Within PBEsol, Sr (space group No. 229) (biaxially strained by +0.75% in the (111) plane) is found to have a density of electronic states g(E) within roughly 0.2 eV on either side of the Fermi level of 1.176 states/eV per atom, a mean Fermi velocity ⟨v_F⟩ of 2.789 10⁵ m/s, a strain energy of 0.061 meV per atom and a half-trace of the in-plane stress tensor (compression negative) of 0.261 GPa.

Within HSE06, Fe₂Ti₃Sb(PO₄)₆ (space group No. 1) is found to have a calculated E_g of 1.9 eV.

A (001)-oriented slab of Mn₄Al₃ (thickness ≈ 10 Å, indexed as {100} in the underlying cubic cell) was studied in HSE06, where its work function Φ equals 3.2 eV.

In₂AlP₂As (space group No. 156) was studied in PET-OMAD-S (machine-learned potential), where its V/N equals 25 Å^3/atom.